Calculated properties

| formula | symmetry | functional | result |
|---|---|---|---|
| C₈H₁₆O₄ | I4 | r²SCAN+rVV10 | principal component of the electric field gradient at the oxygen site 17.1 ×10²¹ V/m²; ηQ(O) 0.87; O quadrupolar coupling magnitude 10.6 MHz; highest zero-field quadrupole resonance frequency of the O nuclei 2.86 MHz |
| CuNiBa₂Sb₂ | P6̄m2 | r²SCAN+rVV10 | principal component of the electric field gradient at the barium site -6.39 ×10²¹ V/m²; ηQ(Ba) 0.00; Ba quadrupolar coupling magnitude 36.5 MHz; highest zero-field quadrupole resonance frequency of the Ba nuclei 18.2 MHz; principal component of the electric field gradient at the copper site 7.80 ×10²¹ V/m²; ηQ(Cu) 0.00 |
| K2Tl2P2S6 | C2/m | r²SCAN+rVV10 | principal component of the electric field gradient at the potassium site 0.46 ×10²¹ V/m²; ηQ(K) 0.55; K quadrupolar coupling magnitude 0.673 MHz; highest zero-field quadrupole resonance frequency of the K nuclei 0.353 MHz; principal component of the electric field gradient at the thallium site 14.3 ×10²¹ V/m²; ηQ(Tl) 0.77 |
| Ga₉Fe₄Y₁₁ | Cmmm | r2SCAN | principal component of the electric field gradient at the iron site 2.28 ×10²¹ V/m²; ηQ(Fe) 0.34 |
| NiV2Te6 | C2/m | r²SCAN+rVV10 | principal component of the electric field gradient at the nickel site -7.72 ×10²¹ V/m²; ηQ(Ni) 0.26; Ni quadrupolar coupling magnitude 30.2 MHz; highest zero-field quadrupole resonance frequency of the Ni nuclei 15.3 MHz; principal component of the electric field gradient at the vanadium site -2.63 ×10²¹ V/m²; ηQ(V) 0.05 |
| ordered CaSn₀.₅Ge₀.₅ | Amm2 | r2SCAN | principal component of the electric field gradient at the tin site -19.0 ×10²¹ V/m²; ηQ(Sn) 0.56; principal component of the electric field gradient at the germanium site -10.5 ×10²¹ V/m²; ηQ(Ge) 0.41; Ge quadrupolar coupling magnitude 49.6 MHz; highest zero-field quadrupole resonance frequency of the Ge nuclei 8.15 MHz |
| SrAgTlF₆ | P4₂nm | r2SCAN | principal component of the electric field gradient at the thallium site 10.2 ×10²¹ V/m²; ηQ(Tl) 0.45; principal component of the electric field gradient at the silver site 3.56 ×10²¹ V/m²; ηQ(Ag) 0.46; principal component of the electric field gradient at the strontium site 5.18 ×10²¹ V/m²; ηQ(Sr) 0.20 |
| C₁₅H₉F₉Sn | P1̄ | r²SCAN+rVV10 | principal component of the electric field gradient at the tin site 18.9 ×10²¹ V/m²; ηQ(Sn) 0.15 |
| Zn₂SrBa₂Ge₂ | R3̄m | r²SCAN+rVV10 | principal component of the electric field gradient at the germanium site -1.57 ×10²¹ V/m²; ηQ(Ge) 0.00; Ge quadrupolar coupling magnitude 7.46 MHz; highest zero-field quadrupole resonance frequency of the Ge nuclei 1.24 MHz |
| AuPdSr₆Ba₂ | Fm3̄m | r2SCAN | principal component of the electric field gradient at the barium site 0.00 ×10²¹ V/m²; principal component of the electric field gradient at the strontium site -6.85 ×10²¹ V/m²; ηQ(Sr) 0.00; Sr quadrupolar coupling magnitude 50.5 MHz; highest zero-field quadrupole resonance frequency of the Sr nuclei 8.42 MHz; principal component of the electric field gradient at the palladium site 0.00 ×10²¹ V/m² |
| GaSi3C3N | Pm | r2SCAN | principal component of the electric field gradient at the gallium site 7.99 ×10²¹ V/m²; ηQ(Ga) 0.90; Ga quadrupolar coupling magnitude 33.0 MHz; highest zero-field quadrupole resonance frequency of the Ga nuclei 18.6 MHz; principal component of the electric field gradient at the nitrogen site 0.96 ×10²¹ V/m²; ηQ(N) 0.97 |
| SrMgMnP₂O₈ | P1̄ | r²SCAN+U | principal component of the electric field gradient at the strontium site -8.85 ×10²¹ V/m²; ηQ(Sr) 0.60; Sr quadrupolar coupling magnitude 65.3 MHz; highest zero-field quadrupole resonance frequency of the Sr nuclei 10.5 MHz; principal component of the electric field gradient at the magnesium site -2.16 ×10²¹ V/m²; ηQ(Mg) 0.09 |